[r²SCAN+rVV10] amorphous Si₀.₅₆Ca₀.₄₄O₀.₉₃₂N₀.₄₁₉ (remark: a learned potential made the glass): mass density ρm = 2.93 g/cm³
[DFT-r2SCAN] hexagonal CsO₄RbY₂ [P6̄m2]: crystallographic density Dx = 5.379 g/cm³, average nearest-neighbour interatomic distance = 2.488 Å, unit-cell edge length a = 3.508 Å, lattice parameter c = 13.33 Å, avg. NN distance at the Y site (6 neighbors) = 2.321 Å
[DFT-r2SCAN] tetragonal NOZr₄ [I4₁md]: crystallographic density Dx = 6.81 g/cm³, energy above the convex hull of competing phases = 21 meV atom⁻¹, E_coh per atom = 6.72 eV atom⁻¹, D(EF) = 0.38 per eV per atom
[DFT-r2SCAN] trigonal Mo₂O₈ScTl [P3̄m1]: crystallographic density Dx = 4.35 g/cm³, energy above the convex hull of competing phases = 7 meV atom⁻¹, E_coh per atom = 5.73 eV atom⁻¹